[r2SCAN] ZrFePd6 (space group P4/mmm): total magnetic moment = 4.50 μB/formula unit
[r²SCAN+SOC] Sc6TaVO2 (space group Fm-3m) (remark: another spin order may be lower): net magnetic moment = 2.93 μB per formula unit
[r2SCAN] U5CN3 (space group P3m1): magnetic moment per formula unit = 1.91 μB
[r²SCAN+rVV10] CaAlGeH (space group R-3m): net magnetic moment = 0.00 μB/formula unit
[r²SCAN+U+rVV10] AgCuCl4 (space group C2/c): net magnetic moment = 0.00 μB/formula unit
[r2SCAN] RhAg8 (space group I4/mmm): net moment = 0.00 μB/formula unit
[r2SCAN] Mn2ScSe3 (space group C2/m): total spin moment = 0.00 μB per formula unit
[PBE] alpha-potassium tetrafluoroargentate(II): total magnetic moment = 0.79 μB per formula unit
[HSE06] orthorhombic ZnSnN2 (space group Pna21): net magnetic moment per formula unit = 0.00 μB
[r2SCAN] Mg2Ni6Ga5 (space group Pm-3): net magnetic moment per formula unit = 0.00 μB
[r²SCAN+rVV10] Zr2SiSe6 (space group Pm): net moment = 0.00 μB/formula unit
[r²SCAN+U] LiNiO2 (lithium nickelate) (space group I4_1/amd): net moment = 0.00 μB/formula unit
[r2SCAN] YbCu (space group Cmcm): net magnetic moment = 0.00 μB/formula unit
[r2SCAN] Sc4MnCrCo6 (space group C2/m) (remark: another spin order may be lower): net magnetic moment = 8.48 μB per formula unit
[r2SCAN] SrCo3O6 (space group Cmcm) (remark: the magnetic order is undecided): magnetic moment = 0.00 μB per formula unit
[LDA] hexagonal InGaO3 (space group P6_3/mmc): total spin moment per formula unit = 0.00 μB
[PBE] NaCl-type cerium arsenide: total magnetic moment = 0.75 μB/formula unit
[r2SCAN] Hf2V3Mo (space group R-3m): total magnetic moment per formula unit = 0.13 μB
[r²SCAN+rVV10] BiMoS3 (space group P21): magnetic moment = 0.00 μB/formula unit
[HSE06] fergusonite YNbO4 (space group C2/c): net moment = 0.00 μB per formula unit
[r2SCAN] LaPt6B2 (space group P6/mmm): net moment = 0.00 μB per formula unit
[vdW-DF3-opt2] Th7Rh3 (space group P6_3mc): net moment = 0.00 μB per formula unit
[r2SCAN] Cr2GaC (chromium gallium carbide) (space group R-3m): total spin moment = 0.00 μB per formula unit
[r²SCAN+rVV10] KSbSeS (space group P1): total magnetic moment = 0.00 μB/formula unit
[r2SCAN] Cr5B (space group I4/mmm): total spin moment = 0.00 μB/formula unit
[r2SCAN] Al7O2F17 (space group C2/c): net magnetic moment per formula unit = 0.00 μB
[r²SCAN+rVV10] TaOCl3 (space group P4_2/mnm): magnetic moment = 0.00 μB per formula unit
[r²SCAN+rVV10] NaBeP (space group P4/nmm): magnetic moment = 0.00 μB per formula unit
[HSEsol] Ba2SiSe4 (space group Pnma): total magnetic moment = 0.00 μB per formula unit
[r2SCAN] LaY2Ag (space group P4mm): total spin moment = 0.00 μB per formula unit
[r²SCAN+U] NiSi2O5 (space group P1) (remark: the magnetic order is undecided): net moment per formula unit = 0.67 μB
[r2SCAN] SrEu2Cl6 (space group Immm) (remark: the magnetic order is undecided): magnetic moment = 14.00 μB/formula unit